First-principles data

Hf2Cu2Be15 [R-3m]; DFT (r2SCAN); unscreened plasma energy of free electrons 4.58 eV; least unscreened plasma energy over polarisations 4.45 eV; lowest plasmon 18.66 eV; plasmonic quality −ε1/ε2 at 633 nm 0.27; sunlight absorbed by an opaque piece 41 %; daylight through a 10 nm film 31 %
PtMg5Y [Cmcm, No. 63]; DFT (r2SCAN); unscreened plasma energy of free electrons 4.25 eV; least unscreened plasma energy over polarisations 3.17 eV; lowest plasmon 11.49 eV; plasmonic quality −ε1/ε2 at 633 nm 0.94; sunlight absorbed by an opaque piece 26 %; daylight through a 10 nm film 26 %
lutetium tetraboride (LuB4) [P4/mbm, No. 127]; DFT (r2SCAN); unscreened plasma energy of free electrons 3.58 eV; least unscreened plasma energy over polarisations 2.99 eV; lowest plasmon 2.37 eV; width of clear window above plasmon 0.00 eV; sunlight absorbed by an opaque piece 50 %; daylight through a 10 nm film 51 %
In3Rh2NiY3 [P-62m, No. 189]; DFT (r2SCAN); unscreened plasma energy of free electrons 3.67 eV; least unscreened plasma energy over polarisations 2.80 eV; lowest plasmon 13.17 eV; sunlight absorbed by an opaque piece 40 %; daylight through a 10 nm film 24 %; width of hyperbolic range 0.00 eV
Y2Ni4GeSb3 [P-4m2]; DFT (r2SCAN); unscreened plasma energy of free electrons 4.01 eV; least unscreened plasma energy over polarisations 3.10 eV; lowest plasmon 16.18 eV; sunlight absorbed by an opaque piece 45 %; daylight through a 10 nm film 27 %; width of hyperbolic range 0.00 eV
ordered ScGa4.5Al0.5 [P4/mmm, No. 123]; DFT (r2SCAN); unscreened plasma energy of free electrons 6.34 eV; least unscreened plasma energy over polarisations 5.40 eV; lowest plasmon 14.45 eV; plasmonic quality −ε1/ε2 at 633 nm 0.84; sunlight absorbed by an opaque piece 21 %; daylight through a 10 nm film 10 %
PtNiSrSi2 [I-4m2, No. 119]; DFT (r2SCAN); unscreened plasma energy of free electrons 5.22 eV; least unscreened plasma energy over polarisations 5.05 eV; lowest plasmon 15.43 eV; plasmonic quality −ε1/ε2 at 633 nm 0.27; sunlight absorbed by an opaque piece 41 %; daylight through a 10 nm film 47 %
PtIr3La2Sb4 [P-4m2, No. 115]; DFT (r2SCAN); unscreened plasma energy of free electrons 3.78 eV; least unscreened plasma energy over polarisations 2.65 eV; lowest plasmon 15.90 eV; sunlight absorbed by an opaque piece 49 %; daylight through a 10 nm film 36 %; width of hyperbolic range 0.00 eV
Pd5SiSb [P4/mmm, No. 123]; DFT (r2SCAN); unscreened plasma energy of free electrons 4.40 eV; least unscreened plasma energy over polarisations 4.28 eV; lowest plasmon 16.17 eV; plasmonic quality −ε1/ε2 at 633 nm 0.33; sunlight absorbed by an opaque piece 39 %; daylight through a 10 nm film 28 %
Ni6Mg6Sr [Immm, No. 71]; DFT (r2SCAN); unscreened plasma energy of free electrons 3.82 eV; least unscreened plasma energy over polarisations 3.28 eV; lowest plasmon 11.20 eV; plasmonic quality −ε1/ε2 at 633 nm 0.56; sunlight absorbed by an opaque piece 36 %; daylight through a 10 nm film 34 %
RuY2F2 [I4/mmm, No. 139]; DFT (r2SCAN); unscreened plasma energy of free electrons 2.62 eV; least unscreened plasma energy over polarisations 0.80 eV; lowest plasmon 4.97 eV; width of clear window above plasmon 0.00 eV; sunlight absorbed by an opaque piece 57 %; daylight through a 10 nm film 37 %
Ga6RuNi5 [Cmmm, No. 65]; DFT (r2SCAN); unscreened plasma energy of free electrons 4.88 eV; least unscreened plasma energy over polarisations 4.45 eV; lowest plasmon 18.76 eV; plasmonic quality −ε1/ε2 at 633 nm 0.15; sunlight absorbed by an opaque piece 41 %; daylight through a 10 nm film 37 %
Zn2Cu [Cmcm, No. 63]; DFT (r2SCAN); unscreened plasma energy of free electrons 9.15 eV; least unscreened plasma energy over polarisations 8.86 eV; lowest plasmon 12.29 eV; plasmonic quality −ε1/ε2 at 633 nm 0.93; sunlight absorbed by an opaque piece 22 %; daylight through a 10 nm film 28 %
SnPt3La [P4mm, No. 99]; DFT (r2SCAN); unscreened plasma energy of free electrons 4.16 eV; least unscreened plasma energy over polarisations 4.09 eV; lowest plasmon 12.17 eV; plasmonic quality −ε1/ε2 at 633 nm 0.06; sunlight absorbed by an opaque piece 44 %; daylight through a 10 nm film 24 %
PdZr2As2 [P63/mmc, No. 194]; DFT (r2SCAN); unscreened plasma energy of free electrons 2.22 eV; lowest plasmon 17.91 eV; sunlight absorbed by an opaque piece 46 %; daylight through a 10 nm film 25 %; width of hyperbolic range 0.00 eV; mean interband ε2 from 800 to 2500 nm 38
ZnCuSb [F-43m, No. 216]; DFT (r2SCAN); unscreened plasma energy of free electrons 5.84 eV; lowest plasmon 14.77 eV; sunlight absorbed by an opaque piece 41 %; daylight through a 10 nm film 11 %; mean interband ε2 from 800 to 2500 nm 5.8
AlMg6Sr2 [C2/m, No. 12]; DFT (r2SCAN); unscreened plasma energy of free electrons 3.85 eV; least unscreened plasma energy over polarisations 3.61 eV; lowest plasmon 10.24 eV; plasmonic quality −ε1/ε2 at 633 nm 1.0; sunlight absorbed by an opaque piece 26 %; daylight through a 10 nm film 29 %
Ga4MgCa5 [P4/mmm, No. 123]; DFT (r2SCAN); unscreened plasma energy of free electrons 5.38 eV; least unscreened plasma energy over polarisations 4.66 eV; lowest plasmon 11.18 eV; plasmonic quality −ε1/ε2 at 633 nm 1.0; sunlight absorbed by an opaque piece 30 %; daylight through a 10 nm film 38 %
VPtS2 [R-3m, No. 166]; DFT (r2SCAN); unscreened plasma energy of free electrons 3.81 eV; lowest plasmon 22.70 eV; plasmonic quality −ε1/ε2 at 633 nm 0.09; sunlight absorbed by an opaque piece 43 %; mean interband ε2 from 800 to 2500 nm 34
Au2GdSi2 [I4/mmm, No. 139]; DFT (r2SCAN); unscreened plasma energy of free electrons 4.61 eV; least unscreened plasma energy over polarisations 4.32 eV; lowest plasmon 15.34 eV; sunlight absorbed by an opaque piece 45 %; daylight through a 10 nm film 23 %; width of hyperbolic range 0.00 eV
Au8Zn3In2 [Cmmm]; DFT (r2SCAN); unscreened plasma energy of free electrons 7.18 eV; least unscreened plasma energy over polarisations 7.05 eV; plasmonic quality −ε1/ε2 at 633 nm 1.5; sunlight absorbed by an opaque piece 18 %; daylight through a 10 nm film 30 %; width of hyperbolic range 0.00 eV
RuYP [P-62m, No. 189]; DFT (r2SCAN); unscreened plasma energy of free electrons 3.95 eV; least unscreened plasma energy over polarisations 1.25 eV; lowest plasmon 18.23 eV; interband onset 0.42 eV; sunlight absorbed by an opaque piece 49 %; daylight through a 10 nm film 27 %
Sb3Se4 [C2/m, No. 12]; r2SCAN+rVV10; unscreened plasma energy of free electrons 2.25 eV; least unscreened plasma energy over polarisations 0.92 eV; lowest plasmon 18.01 eV; sunlight absorbed by an opaque piece 42 %; daylight through a 10 nm film 15 %; width of hyperbolic range 0.03 eV
ordered Sr0.5Ca0.5Ni4Sn2 [I422, No. 97]; DFT (r2SCAN); unscreened plasma energy of free electrons 3.33 eV; least unscreened plasma energy over polarisations 3.00 eV; lowest plasmon 13.55 eV; plasmonic quality −ε1/ε2 at 633 nm 0.13; sunlight absorbed by an opaque piece 45 %; daylight through a 10 nm film 42 %
Ti4Sb2P [Pbam, No. 55]; DFT (r2SCAN); unscreened plasma energy of free electrons 1.91 eV; least unscreened plasma energy over polarisations 1.65 eV; lowest plasmon 17.92 eV; sunlight absorbed by an opaque piece 49 %; daylight through a 10 nm film 29 %; width of hyperbolic range 0.00 eV
AlNiTa [Imma, No. 74]; DFT (r2SCAN); unscreened plasma energy of free electrons 3.28 eV; least unscreened plasma energy over polarisations 3.11 eV; lowest plasmon 20.03 eV; plasmonic quality −ε1/ε2 at 633 nm 0.10; sunlight absorbed by an opaque piece 42 %; daylight through a 10 nm film 24 %
Pt3Sb [I4/mmm, No. 139]; DFT (r2SCAN); unscreened plasma energy of free electrons 2.09 eV; least unscreened plasma energy over polarisations 1.13 eV; lowest plasmon 14.16 eV; sunlight absorbed by an opaque piece 40 %; daylight through a 10 nm film 8 %; width of hyperbolic range 0.00 eV
In3PdY3Ge2 [P-62m, No. 189]; DFT (r2SCAN); unscreened plasma energy of free electrons 3.25 eV; least unscreened plasma energy over polarisations 2.98 eV; lowest plasmon 13.53 eV; sunlight absorbed by an opaque piece 47 %; daylight through a 10 nm film 21 %; width of hyperbolic range 0.00 eV
FeNb4P [P4/mcc, No. 124]; DFT (r2SCAN); unscreened plasma energy of free electrons 2.57 eV; least unscreened plasma energy over polarisations 2.29 eV; lowest plasmon 21.26 eV; sunlight absorbed by an opaque piece 39 %; daylight through a 10 nm film 14 %; width of hyperbolic range 0.00 eV
ordered RuSn0.5Ge0.5 [P4/mmm, No. 123]; DFT (r2SCAN); unscreened plasma energy of free electrons 5.00 eV; least unscreened plasma energy over polarisations 4.67 eV; lowest plasmon 19.87 eV; sunlight absorbed by an opaque piece 43 %; daylight through a 10 nm film 20 %; width of hyperbolic range 0.00 eV
Ru2Ba3NaO9 [P63/mmc, No. 194]; DFT (r2SCAN); unscreened plasma energy of free electrons 0.43 eV; least unscreened plasma energy over polarisations 0.03 eV; lowest plasmon 0.61 eV; width of clear window above plasmon 0.80 eV; sunlight absorbed by an opaque piece 79 %; daylight through a 10 nm film 78 %
GaTa4C2S [P-6m2, No. 187]; DFT (r2SCAN); unscreened plasma energy of free electrons 4.90 eV; least unscreened plasma energy over polarisations 2.17 eV; lowest plasmon 22.34 eV; plasmonic quality −ε1/ε2 at 633 nm 0.43; sunlight absorbed by an opaque piece 38 %; daylight through a 10 nm film 31 %